First-principles data

According to PBEsol, rhombohedral Al4AuGdGe2 (space group #166) has a magnetic moment per atom of 0.88 Bohr magnetons per atom. At the DD-RSH-CAM level, the point defect N_Se in orthorhombic ZnTbCsSe3 (space group #63) (site 4c at 0 0.95 0.25) (remark: further charges may be stable; 4f levels left out) shows a (0/+1) defect level above the top of the valence band of 0.27 eV, a (0/+1) defect level below the bottom of the conduction band of 3.31 eV, a (-1/0) defect level above the top of the valence band of 0.86 eV and a (-1/0) defect level below the bottom of the conduction band of 2.72 eV. According to LAK, cubic TlCuPdZr (space group #216) (on the lattice of ZrPdAuTl) has a computed band gap of 0.00 eV. At the r2SCAN level, the neutral point defect V_Zr in orthorhombic Zr2ScMgN4 (space group #74) (site 4d at 0.25 0.25 0.75, Zr-rich) shows an E_form of 4.07 eV. According to r2SCAN+U shifted to the HSE06 gap, Rb2FeCrF6 (space group I4/mmm) has a refractive index n (λ → ∞) of 1.51, an ε_inf of 2.28, a n(589 nm) of 1.52, a long-wavelength birefringence of 0.018, a birefringence Δn at 589 nm of 0.022 and an Abbe number of 72. According to r2SCAN+rVV10 with HSE06 band edges, I41/amd TiO2(101) on P-3m1 SnSe2(0001) has a valence band offset Ev(TiO2) − Ev(SnSe2) of -1.95 eV and a conduction band offset Ec(TiO2) − Ec(SnSe2) of 0.37 eV. At the r2SCAN level, orthorhombic Al4Ni2YLa (space group #38) shows an interband imaginary permittivity ε″ at 3 eV of 13 and an interband imaginary permittivity ε″ at 5 eV of 8.9. At the r2SCAN level, orthorhombic In3Cu3Sr (space group #59) shows an electric field gradient Vzz at Sr of 0.94 ×10²¹ V/m², a ηQ(Sr) of 0.39, a magnitude of CQ(Sr) of 6.90 MHz and a frequency of the uppermost Sr NQR line of 1.14 MHz. According to r2SCAN+rVV10, P21/c La2SiO5(100) on Cmcm La3TaO7(110) has a work of separation W_sep of 1.94 J m⁻², a shortest nearest-neighbour distance across the interface of 2.30 Å and an interface dipole barrier of 0.89 eV. According to r2SCAN+rVV10, orthorhombic PuCoCsSe3 (space group #63) has an EF-referenced center of mass of the occupied Pu 5f partial DOS of -1.14 eV, a Se 4p PDOS per atom integrated over occupied states of 4.7 and an EF-referenced center of mass of the occupied Se 4p partial DOS of -2.84 eV. According to r2SCAN+rVV10, F-43m ScNiSb(100) on Pnma MoO3(100) has a work of separation W_sep of 1.60 J m⁻², a shortest nearest-neighbour distance across the interface of 1.82 Å and an interface dipole barrier of -2.70 eV. At the r2SCAN level, rhombohedral InLaBa3O6 (space group #167) shows a Froehlich coupling parameter of the electron polaron of 2.25, a polaron binding energy for electrons of 125 meV, a Fröhlich electron-phonon coupling parameter for holes of 5.03, a polaronic binding energy of a hole of 288 meV and an average ħω_LO of 54 meV. According to HSE06, orthorhombic FeTmH4 (space group #63) (remark: 4f levels left out) has a computed band gap of 0.00 eV. At the r2SCAN level, VWNiIr (space group Pmmm) shows a mean ε2 over 800–2500 nm (interband only, no Drude term) of 44. At the HSE06 level, monoclinic PdSiSe3 (space group #12) shows a computed band gap of 1.83 eV. According to r2SCAN, cubic Ga2Mn6CN (space group #225) has an electric field gradient Vzz at Mn of -9.13 ×10²¹ V/m², a ηQ(Mn) of 0.18, a magnitude of CQ(Mn) of 72.9 MHz, a frequency of the uppermost Mn NQR line of 21.7 MHz, an electric field gradient Vzz at Ga of 1.96 ×10²¹ V/m² and a ηQ(Ga) of 0.00. At the EAM (force field) level, orthorhombic Co7Ti2 (space group #69) (remark: without LO-TO splitting) shows a highest Γ-point phonon frequency of 430 cm⁻¹. At the r2SCAN level, monoclinic SnPb3S4 (space group #12) (-0.75% biaxial strain in the (001) plane) shows a lowest optical-branch frequency at the BZ center (negative for an imaginary mode) of -46.31 cm⁻¹. At the r2SCAN+rVV10 level, orthorhombic GaSr2SbSe5 (space group #36) shows a Ga 4s PDOS per atom integrated over occupied states of 1.1, an occupied Ga 4s band center relative to the valence band maximum of -7.43 eV, a Ga 4p PDOS per atom integrated over occupied states of 1.8, a Sb 5s PDOS per atom integrated over occupied states of 1.9, an occupied Sb 5s band center relative to the valence band maximum of -8.17 eV and a Sb 5p PDOS per atom integrated over occupied states of 2.4. At the WC level, the (001) surface of YZr5Zn6 (space group Immm) (21.2 Å film) shows a density of states within about 0.2 eV of the Fermi energy of 0.791 states/eV per atom. According to r2SCAN, monoclinic Sc6AsS5 (space group #12) (remark: metallic, and in good metals electrons carry most of the heat) has a K/G of 1.75, a longitudinal elastic wave velocity (vl) of 6.86 km s⁻¹, a transverse sound velocity of 3.91 km s⁻¹, a Debye velocity of 4.34 km s⁻¹, a Debye temperature of 492 K and a minimum lattice thermal conductivity of 1.2 W/(m K). According to r2SCAN+U, rhombohedral CrAlBi2O6 (space group #146) (at 300 K) has a size of cubic forces relative to harmonic forces in per cent for classical thermal motion of 14, a 4ph percentage of the scattering rate of heat-carrying modes of 15 and a tunnelling contribution as a percentage of thermal conductivity of 12. At the r2SCAN level, monoclinic bismuth titanate shows a K/G of 1.57, a longitudinal elastic wave velocity (vl) of 4.42 km s⁻¹, a transverse sound velocity of 2.60 km s⁻¹, a Debye velocity of 2.88 km s⁻¹, a Debye temperature of 365 K and a minimum lattice thermal conductivity of 0.97 W/(m K). At the PBEsol level, tetragonal Rh4Sc5Si10 (space group #127) shows an ωp (E ∥ a) of 1.9 eV and a c-axis plasma frequency of 4.3 eV. At the r2SCAN level, orthorhombic RhNiLa (space group #74) shows a La 5d PDOS per atom integrated over occupied states of 2.4, an EF-referenced center of mass of the occupied La 5d partial DOS of -2.80 eV, a La 4f PDOS per atom integrated over occupied states of 0.3, an EF-referenced center of mass of the occupied La 4f partial DOS of -1.96 eV, a Ni 3d PDOS per atom integrated over occupied states of 8.8 and an EF-referenced center of mass of the occupied Ni 3d partial DOS of -1.72 eV. According to r2SCAN, tetragonal Pt9Ni2Ti (space group #123) has an electric field gradient Vzz at Ti of -0.55 ×10²¹ V/m², a ηQ(Ti) of 0.00, a magnitude of CQ(Ti) of 3.29 MHz and a frequency of the uppermost Ti NQR line of 0.706 MHz. At the r2SCAN+rVV10 level, P-3m1 Ti2O(0001) on R-3c Fe2O3(0001) shows a shortest nearest-neighbour distance across the interface of 1.95 Å and an interface dipole barrier of 1.35 eV. At the r2SCAN level, triclinic Rb2Se3O7 (space group #2) shows a hull distance of 0.0 meV atom⁻¹, a cohesive energy of the solid of 3.60 eV atom⁻¹ and a density of 3.73 g/cc. According to r2SCAN, BaCdAs2O7 (space group P-1) has an As 4p PDOS per atom integrated over occupied states of 1.2, an occupied As 4p band center relative to the valence band maximum of -4.40 eV, an O 2p PDOS per atom integrated over occupied states of 5.1 and an occupied O 2p band center relative to the valence band maximum of -2.11 eV. At the HSE06 level, a-Si20.5Al11.8Y3.6O64.1 (remark: a learned potential made the glass) shows a computed bandgap with tail states of 5.747 eV. At the r2SCAN level, monoclinic Ga2Gd4O9 (space group #14) shows a per-axis rms displacement of Gd atoms from equilibrium at 0 K of 0.032 Å, a per-axis rms displacement of Ga atoms from equilibrium at 0 K of 0.036 Å and a per-axis rms displacement of O atoms from equilibrium at 0 K of 0.058 Å. According to r2SCAN+U, monoclinic NaLiNiPO4F (space group #14) (at 600 K) has a lattice thermal conductivity of 1.6 W/(m K), an isotopically pure lattice thermal conductivity of 1.6 W/(m K), a polycrystalline lattice thermal conductivity (100 nm grain size) of 1.5 W/(m K), a thermal diffusivity of the lattice of 0.45 mm²/s, a CV of 3.52 MJ/(m³ K) and a heat-capacity-weighted phonon–phonon linewidth in per cent of frequency of 7.9.